DFT results

r2SCAN+D3(BJ) gives a 2D slab of In2Te3 (double layer, interlayer rotation 180°, Te–Te eclipsed across the interface) a density of states N(E) averaged over approximately E_F ± 0.2 eV of 0.329 states/eV per atom.
r²SCAN gives Cu3Au-type Ag3Au a density of states N(E) averaged over approximately E_F ± 0.2 eV of 0.288 states/eV per atom.